DFT results

1. rhombohedral Fr3YbF6 in R-3m: r2SCAN Yb 5d orbital occupancy per atom 1.1, normalized first moment of the occupied Yb 5d projected density of states about the VBM -3.63 eV, Yb 4f orbital occupancy per atom 13, normalized first moment of the occupied Yb 4f projected density of states about the VBM -1.08 eV, F 2p orbital occupancy per atom 5.7, normalized first moment of the occupied F 2p projected density of states about the VBM -2.82 eV
2. cubic SrLaAuSn in F-43m: r2SCAN Sn 5s orbital occupancy per atom 1.5, centroid of the occupied Sn 5s PDOS (EF = 0) -7.23 eV, Sn 5p orbital occupancy per atom 3.5, centroid of the occupied Sn 5p PDOS (EF = 0) -1.62 eV
3. cubic SrPt3O4 in Pm-3n: r2SCAN Pt 5d orbital occupancy per atom 8.4, centroid of the occupied Pt 5d PDOS (EF = 0) -3.55 eV, O 2p orbital occupancy per atom 5.0, centroid of the occupied O 2p PDOS (EF = 0) -5.88 eV
4. orthorhombic Y2IrSn4 in Amm2: r2SCAN Sn 5p orbital occupancy per atom 2.7, centroid of the occupied Sn 5p PDOS (EF = 0) -3.15 eV
5. orthorhombic CaLaGe3 in Cmcm: r2SCAN Ge 4p orbital occupancy per atom 3.0, centroid of the occupied Ge 4p PDOS (EF = 0) -2.93 eV
6. C24H16N8O12 in P-1: r²SCAN+rVV10 C 2p orbital occupancy per atom 2.6, normalized first moment of the occupied C 2p projected density of states about the VBM -5.19 eV, H 1s orbital occupancy per atom 0.6, normalized first moment of the occupied H 1s projected density of states about the VBM -6.14 eV, O 2p orbital occupancy per atom 4.5, normalized first moment of the occupied O 2p projected density of states about the VBM -3.67 eV
7. monoclinic potassium dithiomolybdate (K2MoO2S2) in C2/c: r²SCAN+rVV10 K 3p orbital occupancy per atom 6.0, normalized first moment of the occupied K 3p projected density of states about the VBM -12.46 eV, Mo 4d orbital occupancy per atom 4.1, normalized first moment of the occupied Mo 4d projected density of states about the VBM -4.04 eV, O 2p orbital occupancy per atom 4.7, normalized first moment of the occupied O 2p projected density of states about the VBM -3.29 eV
8. tetragonal Ba2LuUO6 in I4/m: r²SCAN+U Ba 5p orbital occupancy per atom 5.9, normalized first moment of the occupied Ba 5p projected density of states about the VBM -12.06 eV, Lu 5d orbital occupancy per atom 1.2, normalized first moment of the occupied Lu 5d projected density of states about the VBM -3.44 eV, Lu 4f orbital occupancy per atom 14, normalized first moment of the occupied Lu 4f projected density of states about the VBM -2.61 eV
9. triclinic C12H28Cl2CuN4O2 in P-1: r²SCAN+rVV10 C 2p orbital occupancy per atom 2.8, normalized first moment of the occupied C 2p projected density of states about the VBM -5.95 eV, O 2p orbital occupancy per atom 4.2, normalized first moment of the occupied O 2p projected density of states about the VBM -4.38 eV, Cl 3p orbital occupancy per atom 5.7, normalized first moment of the occupied Cl 3p projected density of states about the VBM -2.10 eV
10. tetragonal Mg4TeSe2S in P-4m2: r²SCAN+rVV10 S 3p orbital occupancy per atom 5.4, normalized first moment of the occupied S 3p projected density of states about the VBM -2.54 eV
11. triclinic C3H12N12O3 in P-1: r²SCAN+rVV10 N 2p orbital occupancy per atom 3.3, normalized first moment of the occupied N 2p projected density of states about the VBM -4.54 eV
12. monoclinic Fe2Co3 in C2/m: r2SCAN Fe 3d orbital occupancy per atom 6.7, centroid of the occupied Fe 3d PDOS (EF = 0) -3.03 eV, Co 3d orbital occupancy per atom 7.7, centroid of the occupied Co 3d PDOS (EF = 0) -3.12 eV
13. orthorhombic LiCm2HO3 in Immm: r2SCAN per-atom curium 6d orbital population (occupied states) 1.3, center of gravity of occupied Cm 6d states relative to the valence band edge Ev -3.23 eV, per-atom curium 5f orbital population (occupied states) 7.1, center of gravity of occupied Cm 5f states relative to the valence band edge Ev -1.41 eV, O 2p orbital occupancy per atom 4.9, normalized first moment of the occupied O 2p projected density of states about the VBM -2.77 eV
14. monoclinic Tl3Np2VSe6 in C2/m: r²SCAN+rVV10 Tl 6s orbital occupancy per atom 1.9, centroid of the occupied Tl 6s PDOS (EF = 0) -5.18 eV, Tl 6p orbital occupancy per atom 0.9, Np 6d orbital occupancy per atom 2.1, Np 5f orbital occupancy per atom 4.1, centroid of the occupied Np 5f PDOS (EF = 0) -0.92 eV
15. monoclinic iron(II) molybdate (FeMoO4) in P2/c: r²SCAN+U Fe 3d orbital occupancy per atom 6.1, normalized first moment of the occupied Fe 3d projected density of states about the VBM -3.54 eV, Mo 4d orbital occupancy per atom 3.3, normalized first moment of the occupied Mo 4d projected density of states about the VBM -5.85 eV, O 2p orbital occupancy per atom 4.9, normalized first moment of the occupied O 2p projected density of states about the VBM -4.35 eV
16. tetragonal Y4NiIn3 in P4/mmm: r2SCAN In 5p orbital occupancy per atom 2.3, centroid of the occupied In 5p PDOS (EF = 0) -2.20 eV